Computed values

- tetragonal Ir2CuInB [P4/mmm]: r²SCAN E_hull 88 meV atom⁻¹, cohesive energy (E_coh) 5.50 eV atom⁻¹, N(E_F) 0.18 per eV per atom, γ_band 2.10 mJ/(mol K²), mass per unit volume 13.82 g/cm3, DFT+SOC formation energy -0.127 eV atom⁻¹